Simulation summary

At the r2SCAN+rVV10 level, C2H5O6P [P21/c] shows an energy above hull (E_hull) of 102 meV per atom, a cohesive energy per atom of 4.63 eV per atom and a D_calc of 1.96 g/cm^3.